Task: estimate the r²SCAN result for Cu3(OH)2F4 [P21/c].
Answer: E(first peak) − E(first inflection) 0.4 eV